According to r2SCAN+SOC, LaYAgCu intermetallic [F-43m, cubic] has a unit cell volume (Z = 4) of 389.2 Å³.

At the r2SCAN+rVV10 level, the gallium vanadium oxide GaV3O8 [Cm, monoclinic] shows a volume of the unit cell (24 atoms) of 267.6 Å³ and a volume per atom of 11.15 Å³.